triclinic AsCdP$_3$Si$_2$Zn (space group P1) | r²SCAN (remark: doubtful) | mean electron effective mass: 0.43 m_e
tetragonal Bi$_3$ClO$_4$ (space group P4/mmm) | r²SCAN (remark: without LO-TO splitting) | highest zone-center phonon frequency: 510 cm-1
triclinic C$_{12}$H$_{16}$Cl$_4$N$_2$O$_6$Pd (space group P$\bar{1}$) | r2SCAN+rVV10 | mean Bader basin volume (N): 12.8 Å³ | mean Bader basin volume (H): 3.7 Å³ | mean Bader basin volume (Pd): 17.4 Å³ | mean Bader basin volume (C): 9.1 Å³ | mean Bader basin volume (O): 17.5 Å³ | mean Bader basin volume (Cl): 30.3 Å³
triclinic MgO$_3$Ti (space group P$\bar{1}$) | HSE06 | calculated least direct gap: 5.32 eV | calculated band gap with spin-orbit coupling: 5.25 eV; vs observed: MgO3Ti (R-3): band gap = 3.7 eV (298 K); MgO3Ti (geikielite, R-3): band gap = 3.7 eV
monoclinic ordered Hg$_{0.5}$Zn$_{0.5}$Se (space group Cm), free carriers (electrons) | HSE06+SOC | highest power factor over relaxation time (300 K): 1.1 ×10¹⁰ W/(m K² s) | highest power factor over relaxation time (600 K): 3.0 ×10¹⁰ W/(m K² s) | highest power factor over relaxation time (900 K): 5.4 ×10¹⁰ W/(m K² s)
orthorhombic O$_3$SnSr (space group C222$_1$), N$_{\mathrm{O}}$ center (site 1 of 4), 1 in 24 | r²SCAN | lattice constant a: 5.790 Å | lattice constant b: 10.05 Å | lattice constant c: 9.790 Å | mean distance from the doped site to its 2 nearest neighbours: 2.070 Å | change in volume per atom: 0.659 %
RuNi3Ge2 (space group P4mm) | PET-OMat-S (machine-learned potential) | volume: 12.9 Å³/atom
monoclinic AgSSeY (space group P2$_1$), free carriers (electrons) | r2SCAN+SOC | Seebeck coefficient at 300 K (doping 1e+18 per cm³): -393 μV/K | Seebeck coefficient at 300 K (doping 1e+19 per cm³): -204 μV/K | Seebeck coefficient at 300 K (doping 1e+20 per cm³): -72 μV/K | Seebeck coefficient at 300 K (doping 1e+21 per cm³): -52 μV/K
vacancy-ordered double perovskite Cl$_6$Cs$_2$W | r2SCAN+U+rVV10 | energy above hull: 0.0 meV/atom | density: 4.14 g/cm³
trigonal Au$_2$BaSb$_2$Sr (space group P$\bar{3}$m1) | r2SCAN+rVV10 | colour CIELAB (L*): 76 | colour CIELAB (a*): -5 | colour CIELAB (b*): 3 | colour CIELAB (C*): 6
Li2CO3 (space group P63/mcm) | r2SCAN shifted to the HSE06 gap | onset of direct absorption at 1 per μm: 7.36 eV | calculated onset above band gap: 1.58 eV | onset of direct absorption at 10 per μm: 7.58 eV | direct absorption at 589 nm: 0.00 per μm | efficiency of an ideal solar cell 0.5 μm thick by direct absorption: 0.0 %
monoclinic CoO$_7$P$_2$Zn (space group P2$_1$/c), at 300 K | r2SCAN+U | frequency below which heat is carried (50%): 59 cm-1 | frequency below which heat is carried (90%): 169 cm-1
orthorhombic CuScSe$_3$Sr (space group Cmcm) | r²SCAN | shear modulus: 27.5 GPa | Young's modulus: 70.9 GPa | Poisson ratio: 0.29 | density: 5.27 g/cm³ | hydrostatic bulk modulus: 56.1 GPa | universal anisotropy index: 2.4
tetragonal CaCu$_2$O$_4$ (space group I4$_1$/amd) | r2SCAN+U+rVV10 | formation energy: -1.33 eV/atom
orthorhombic BaGe$_2$Ru$_2$ (space group Fddd) | r²SCAN | plasma energy (a): 1.7 eV | plasma energy (b): 2.0 eV | plasma energy (c): 1.2 eV
tetragonal BBaGe$_2$Ru$_2$ (space group P4/mmm) | r²SCAN | mean Bader charge (Ba): 1.28 e | mean Bader charge (Ru): -0.33 e | mean Bader charge (Ge): -0.21 e | mean Bader charge (B): -0.20 e
rhombohedral BSe (space group R$\bar{3}$m) | r2SCAN+rVV10 | vibrational free energy (50 K): 76 meV/atom | vibrational free energy (100 K): 74 meV/atom | vibrational free energy (200 K): 66 meV/atom | vibrational free energy (298 K): 50 meV/atom | vibrational free energy (600 K): -32 meV/atom | vibrational free energy (1000 K): -194 meV/atom
monoclinic ClI$_8$Pa$_2$ (space group C2/m) | r2SCAN+rVV10 | band centre from the valence band top (filled shells, Cl 3p): -4.79 eV
monoclinic BeCuGaSe$_3$ (space group Cm), free carriers (electrons) | r2SCAN+SOC | Seebeck coefficient at 300 K (doping 1e+18 per cm³): -280 μV/K | Seebeck coefficient at 300 K (doping 1e+19 per cm³): -135 μV/K | Seebeck coefficient at 300 K (doping 1e+20 per cm³): -75 μV/K
Y8As3TeSe4 (space group R-3m) | r2SCAN+rVV10 | absorption of a small sphere in water (400 to 700 nm): 13 μm²/μm³ | absorption of a small sphere in water (700 to 1350 nm): 25 μm²/μm³
orthorhombic ClIS$_2$Sc$_2$ (space group Pmm2) | r2SCAN+rVV10 | calculated band gap: 1.92 eV
Hf3C2 (space group R-3m) | r²SCAN | reflectance (450 nm): 43 % | reflectance (550 nm): 42 % | reflectance (633 nm): 42 % | reflectance (650 nm): 42 %
amorphous In52Sn34Al14 oxide | r2SCAN with HSE06's shift (remark: a learned potential made the glass) | refractive index at 633 nm: 2.040
hexagonal AgAl$_2$CuO$_4$ (space group P$\bar{6}$m2) | r²SCAN | volume: 10.5 Å³/atom
Cs2AlP3O10 (space group P21/c), at 600 K | r²SCAN | lattice thermal conductivity (a): 0.53 W/(m K) | lattice thermal conductivity (b): 0.63 W/(m K) | lattice thermal conductivity (c): 0.79 W/(m K)
Rb2LiGdBr6 (space group Fm-3m) | r2SCAN+rVV10 | electron density of states mass: 26 m_e | effective density of conduction states at 300 K: 3.3e+21 per cm³ | distance to the next conduction band of its spin: 0.05 eV | distance to the conduction bottom of the other spin: 0.90 eV | hole mass: 1.6 m_e | hole density of states mass: 6.1 m_e
tetragonal EuGe$_3$Pt (space group I4mm) | r²SCAN | permittivity at 633 nm (ε2): 19
ε-InNi (space group P6/mmm), at 600 K | r²SCAN | frequency below which heat is carried (50%): 79 cm-1 | frequency below which heat is carried (90%): 165 cm-1
monoclinic Al$_2$As$_3$In (space group Cc), O$_{\mathrm{As}}$ center, site 4a at 0.14 0.09 0.39, in the growth that favours it most | r2SCAN+rVV10 with HSE06 band edges | formation energy with Fermi level at valence band top (charge +1): 1.82 eV | formation energy with Fermi level at valence band top (charge 0): 2.80 eV | formation energy with Fermi level at valence band top (charge -1): 3.53 eV | formation energy with Fermi level at valence band top (charge -2): 5.82 eV | formation energy with Fermi level at valence band top (charge -3): 8.10 eV
double perovskite MgMoO$_6$Sr$_2$ (space group I4/m), Pr$_{\mathrm{Sr}}$ center | HSE06 (remark: further charges may be stable; 4f levels left out) | transition level above valence band (+1/0): 3.18 eV | transition level below conduction band (+1/0): 0.36 eV
monoclinic Al$_3$MgSr$_2$ (space group Cm) | MACE-MPA-0 (machine-learned potential) (remark: without LO-TO splitting) | highest zone-center phonon frequency: 251 cm-1
InGeSnO$_x$ glass (In:Ge:Sn = 64:30:6) | r2SCAN+rVV10 (remark: a learned potential made the glass; this method failed its lab check; its conductivities tend to be low) | Allen-Feldman thermal conductivity at 300 K: 0.711 W/(m K) | thermal diffusivity at 300 K: 0.294 mm²/s